First-principles data

When Cu3Sb2 (Pnma) is calculated with r2SCAN+rVV10, the magnetic moment is 0.00 μB/formula unit.
We ran DFT (LDA) on MnFeAs (P-62m) (remark: other calculations of this phase find no net moment) and found that its net moment is 4.27 μB per formula unit.
We ran DFT-r2SCAN on cubic CoGaCr$_4$S$_8$ (F-43m) and found that its total spin moment is 0.00 μB/formula unit.
When rhombohedral Fe$_3$CrO$_6$ (R3) is calculated with PBE+U, the net magnetic moment is 0.00 μB per formula unit.
We ran MS2 on tetragonal Fe$_5$Co$_4$Pd (P4/mmm) (remark: another spin order may be lower) and found that its net moment is 22.04 μB/formula unit.
When tetragonal BaAg$_2$O$_2$ (I4$_1$/amd) is calculated with DFT-PBEsol, the net moment is 0.00 μB/formula unit.
When CoZn3V8O16 (P1) is calculated with PBE+U (remark: another spin order may be lower), the total magnetic moment is 12.99 μB/formula unit.
When NaCl-type thorium monosulfide is calculated with DFT-r2SCAN, the total spin moment is 0.00 μB/formula unit.
We ran DFT-PBEsol on FeCoPt (P63/mmc) and found that its net magnetic moment per formula unit is 4.86 μB.
When MoMn3Te4 (P-43m) is calculated with DFT-PBEsol (remark: doubtful; another spin order may be lower), the net magnetic moment is 9.60 μB/formula unit.
We ran DD-r2SCANH on cubic Cs$_2$KMoF$_6$ (Fm-3m) and found that its total magnetic moment is 3.0 μB per formula unit.
We ran r2SCAN+rVV10 on rhombohedral MgHfN$_2$ (R-3m) and found that its net magnetic moment per formula unit is 0.00 μB.
When Li2TaSbO6 (R3) is calculated with DFT-r2SCAN, the magnetic moment is 0.00 μB/formula unit.
When monoclinic Ge$_2$Si (C2) is calculated with DFT-r2SCAN, the net moment is 0.00 μB per formula unit.
When tetragonal Sr$_2$CoGaAsO$_3$ (P4/nmm) is calculated with DFT-r2SCAN (remark: the magnetic order is undecided), the total magnetic moment is 0.00 μB per formula unit.
When Ca2 La1 O6 Ru1 (#148) is calculated with DFT-PBEsol (remark: another spin order may be lower), the magnetic moment per formula unit is 3.0 μB.
We ran r2SCAN+rVV10 on monoclinic Fe$_2$SeS$_3$ (P2$_1$) and found that its magnetic moment is 0.00 μB per formula unit.
When KAg7Mg16Al8Te32 (I-42m) is calculated with HSEsol, the net magnetic moment per formula unit is 0.00 μB.
When Th2Bi (I4/mcm) is calculated with DFT-r2SCAN, the net moment is 0.00 μB per formula unit.
When Ra2Ca(O2)3 (C2/c) is calculated with r2SCAN+rVV10, the total spin moment is 0.00 μB per formula unit.
We ran DFT-r2SCAN on orthorhombic NaCu$_3$O$_4$ (Pmmm) (remark: the magnetic order is undecided) and found that its net magnetic moment per formula unit is 0.00 μB.
We ran r2SCAN+rVV10 on antiperovskite Sr3SnO (Pm-3m) and found that its magnetic moment is 0.00 μB per formula unit.
We ran DFT-r2SCAN on orthorhombic Mn$_5$Pd$_6$Al (Immm) and found that its net magnetic moment is 0.00 μB per formula unit.
When tetragonal Mg$_5$Hg$_4$Sb (P4/mmm) is calculated with DFT-PBEsol, the total magnetic moment per formula unit is 0.00 μB.
We ran r2SCAN+rVV10 on LiCuIn2Te4 (I-4) and found that its total magnetic moment is 0.00 μB per formula unit.
We ran r2SCAN+U on monoclinic CsCoMnF$_6$ (C2/m) (remark: the magnetic order is undecided) and found that its magnetic moment per formula unit is 3.00 μB.
We ran r2SCAN+rVV10 on monoclinic Cs$_3$InS$_3$ (C2/m) and found that its total spin moment per formula unit is 0.00 μB.
When orthorhombic RaCd$_2$As$_2$ (Pnma) is calculated with HSEsol, the total spin moment per formula unit is 0.00 μB.
We ran DFT-r2SCAN on tetragonal Rh$_2$CrSn (I4/mmm) and found that its magnetic moment is 0.00 μB/formula unit.
We ran DFT-r2SCAN on tetragonal Pd$_3$Te (I-4) and found that its net magnetic moment per formula unit is 0.00 μB.
When inverse Heusler Mn$_2$CoSi (F-43m) is calculated with DFT-PBEsol, the net moment is 3.00 μB/formula unit.
We ran DFT-r2SCAN on tetragonal Mn$_4$CN$_2$ (P4/mmm) and found that its total spin moment is 0.31 μB per formula unit.